First-principles data

monoclinic ZrS2Br2 (C2/m, no. 12), -1% (001) biaxial strain / HSE06+D3 / calculated band-gap energy: 2.41 eV
kesterite Ag2ZnGeS4 (I-4) / r²SCAN+rVV10 / V/N: 21.1 A^3/atom
SrYAuS3 (Cmcm) / DFT (r2SCAN) / elastic stiffness constant C11: 128 GPa / elastic stiffness constant C12: 42.7 GPa / elastic stiffness constant C13: 29.7 GPa / elastic stiffness constant C22: 92.9 GPa / elastic stiffness constant C23: 36.1 GPa / elastic stiffness constant C33: 103 GPa
tetragonal yttrium oxyfluoride, +4.5% shear, axes [110] and [001] / DFT (PBEsol) / εs: 14.8
hexagonal copper hydride (P63mc, no. 186) / DFT (r2SCAN) / Cu–H nearest-neighbor distance: 1.72 Å
monoclinic Ca4RhAg (C2/c, no. 15) / DFT (r2SCAN) / unscreened Drude plasma energy: 2.98 eV / unscreened plasma energy (minimum over polarisation directions): 2.73 eV / lowest plasmon energy: 8.20 eV / negative of the ratio of the real to the imaginary part of the permittivity at 633 nm: 0.78 / solar-weighted absorptance of an optically thick sample: 37 % / T_lum (film thickness 10 nm): 46 %
monoclinic C8H12Br2O4 (P21/c, no. 14), Br vacancy defect (VBr), in equilibrium with the host's decomposition products / r²SCAN+rVV10 with HSE06 band edges / formation energy with the Fermi level at midgap: 1.11 eV
monoclinic Ac2NpPuN6 (P21/c, no. 14) / DFT (r2SCAN) / electron effective mass: 3.50 m₀